Task: estimate the r²SCAN result for BaZn₂P₂(101) in #139 (outermost layer P, subsurface Zn, from the bulk band edges).
Answer: surface electron affinity (EA) 4.5 eV